compound; space group; case; functional; calculated band gap [eV]
ZnGaON; Pmc2_1; -; DFT-r2SCAN; 0.80
Rh-Au-Cu compound RhAuCu4; F-43m; -; DFT-HSE06; 0.00
Cd5ZnSSe5; P3m1; -; DFT-HSE06; 1.56
rubidium gold chloride (Rb4AuCl3); Cmmm; -; DFT-HSE06; 3.98
ThZr4Ti2TcSe16; C2/m; -; DFT-HSE06; 0.75
gadolinium copper oxide (GdCuO2); R-3m; -; DFT-r2SCAN; 2.92
scandium aluminum nitride (ScAlN2); I4_1/amd; -; RS-DDH; 1.94
Na4Be4AsP3; I4mm; -; DFT-r2SCAN; 1.91
cesium barium plutonium bromide (CsBaPuBr6); P-31c; -; r2SCAN+U; 2.02
magnesium zinc selenide (MgZn2Se3); Cmc2_1; constrained to the MgZn2S3 lattice; DSH; 4.28
C16H13BrO2; P21; -; DFT-HSE06; 3.36
indium bismuth sulfide (InBiS4); P2/c; -; HISS; 0.77